First-principles data

Calculations on monoclinic Y2CoGe3 (space group Cm) with r2SCAN+rVV10 yield a unit cell volume (Z = 2) of 226.9 Å³.
Calculations on monoclinic Zn3AlSb3 (space group C2/m) with r2SCAN+rVV10 yield a unit cell volume of 2887 Å³, a number of atoms in the cell of 112 and a volume per atom of 25.78 Å³.
Calculations on tetragonal PbSn4Te5 (space group I4/mmm) with PET-OMat-S (machine-learned potential) yield a unit cell volume (20 atoms) of 668.6 Å³.
With PET-OMAD-S (machine-learned potential), we obtain for orthorhombic Cd2HfZrN4 (space group Cmmm) a unit cell volume of 194.9 Å³, a number of formula units Z of 2 and a volume per atom of 12.18 Å³.
Calculations on Si3Sn (space group Fm-3m) with PET-MAD-S 1.6 (machine-learned potential) yield a unit cell volume (16 atoms) of 282.6 Å³.
Calculations on orthorhombic W2Ta3 (space group Fmmm) with EAM (force field) yield a unit cell volume of 340.8 Å³ and a number of formula units Z of 4.
Calculations on wurtzite cadmium(II) telluride with PET-OMat-S (machine-learned potential) yield a unit cell volume (Z = 2) of 145.5 Å³.
With r2SCAN+rVV10, we obtain for hexagonal CsPbSn4 (space group P6/mmm) a unit cell volume of 202.8 Å³ and a number of formula units Z of 1.
Calculations on trigonal ZrVS3Se (space group P3m1) with rVV10 yield a unit cell volume of 128.4 Å³ and a number of formula units Z of 1.
Calculations on orthorhombic CoAl2TeO8 (space group Cmmm) with DFT-r2SCAN yield a unit cell volume of 225.8 Å³, a number of formula units Z of 2 and a volume per atom of 9.407 Å³.
Calculations on tetragonal Pd5CaSe (space group P4/mmm) with DFT-PBEsol yield a unit cell volume (7 atoms) of 116.1 Å³ and a volume per atom of 16.59 Å³.
Calculations on monoclinic Hg3Zn3Se2S2Te2 (space group Cm) with PET-OMat-S (machine-learned potential) yield a unit cell volume of 667.1 Å³, a number of formula units Z of 2 and a volume per atom of 27.79 Å³.
Calculations on Sr9Ni7O21 (space group P1) with r2SCAN+U yield a unit cell volume of 929.4 Å³ and a number of atoms in the cell of 74.
Calculations on monoclinic Cs4SnGeS6 (space group Cm) with r2SCAN+rVV10 yield a unit cell volume of 829.2 Å³ and a number of formula units Z of 2.
Calculations on monoclinic Ta2O3(C2O4)2 (space group C2/m) with r2SCAN+rVV10 yield a unit cell volume (34 atoms) of 465.1 Å³.
Calculations on tetragonal Cs2La2Bi2S (space group I4/mmm) with DFT-PBEsol (remark: doubtful: it relaxed to a cell whose proportions differ from the given one's by over 8%) yield a unit cell volume (Z = 2) of 591.1 Å³ and a volume per atom of 42.22 Å³.
With DFT-PBE, we obtain for orthorhombic ruthenium diboride a unit cell volume (6 atoms) of 54.23 Å³.
With r2SCANh, we obtain for triclinic Ag23PbZnO4(PO4)7 (space group P1) a unit cell volume (64 atoms) of 883.2 Å³.
With DFT-r2SCAN, we obtain for cubic Cu6GeSi (space group Fm-3m) a unit cell volume of 384.3 Å³ and a number of atoms in the cell of 32.
Calculations on orthorhombic ZrVB3 (space group Cmcm) with DFT-r2SCAN yield a unit cell volume (Z = 4) of 197.0 Å³ and a volume per atom of 9.850 Å³.
With PET-OMAD-S (machine-learned potential), we obtain for ZrRhPdAg (space group Pmmm) a unit cell volume of 63.43 Å³, a number of formula units Z of 1 and a volume per atom of 15.86 Å³.
With DFT-PBEsol, we obtain for rhombohedral AlCu (space group R-3m) a unit cell volume (hexagonal axes) of 79.93 Å³ and a number of formula units Z of 3.
With DFT-PBE, we obtain for orthorhombic Au2PbPAs (space group Amm2) a unit cell volume of 468.7 Å³ and a number of formula units Z of 4.
With r2SCAN+U, we obtain for monoclinic RbLiPuO3 (space group P21/m) a unit cell volume (12 atoms) of 202.9 Å³ and a volume per atom of 16.91 Å³.
Calculations on NiAs-type aluminium arsenide (space group P63/mmc) with BLYP yield a unit cell volume (4 atoms) of 80.33 Å³.
With DFT-HSE06, we obtain for rhombohedral manganous ferrite (MnFe2O4) (space group R3m) a unit cell volume (hexagonal axes, Z = 6) of 459.9 Å³.
With DFT-r2SCAN, we obtain for monoclinic Ti3Co2Ni2Zn (space group Cm) (remark: doubtful) a unit cell volume of 206.8 Å³ and a number of atoms in the cell of 16.
Calculations on monoclinic Cs2CuNbOTe3 (space group P21/c) with DFT-r2SCAN yield a unit cell volume (Z = 4) of 1183 Å³.
With DFT-HSE06, we obtain for hexagonal Hf2Al (space group P-62m) a unit cell volume of 123.0 Å³ and a number of atoms in the cell of 6.
With PET-MAD-S 1.6 (machine-learned potential), we obtain for monoclinic Sr2LaTaAs4 (space group C2/m) a unit cell volume of 421.2 Å³ and a number of formula units Z of 2.
Calculations on MgAl2Se4 (space group C2/m) with DFT-r2SCAN yield a unit cell volume (14 atoms) of 300.0 Å³ and a volume per atom of 21.43 Å³.
With DFT-r2SCAN, we obtain for tetragonal Ba3Lu2O6 (space group I4/mmm) a unit cell volume of 395.8 Å³, a number of atoms in the cell of 22 and a volume per atom of 17.99 Å³.